First-principles data

SrGe2S5 in Fd-3m was studied in r2SCAN+rVV10 (remark: has imaginary modes; without LO-TO splitting), where its highest-frequency Γ mode without LO–TO splitting equals 479 cm⁻¹.
lithium iron tin oxide (LiFeSn₂O₆) in R3, rhombohedral was studied in MACE-MPA-0 (machine-learned potential) (remark: not the ground state; without LO-TO splitting), where its highest-frequency Γ mode without LO–TO splitting equals 621 cm⁻¹.
Within HSE06 hybrid DFT, thallium scandium cadmium fluoride (TlScCdF₆) in P312, trigonal (remark: without LO-TO splitting) is found to have a highest-frequency Γ mode without LO–TO splitting of 479 cm⁻¹.
HfNb₂Mn intermetallic in Immm, orthorhombic was studied in HSE06 hybrid DFT (remark: without LO-TO splitting), where its highest-frequency Γ mode without LO–TO splitting equals 250 cm⁻¹.